{"formula": "1T-Li2MnO2", "xc": "PW91", "remark": "other calculations of this phase find no net moment", "magnetic moment per formula unit [μB]": 5.0}
{"formula": "CsCrTe2", "sg": "R3m", "xc": "r2SCAN+rVV10", "total magnetic moment [μB per formula unit]": 0.00}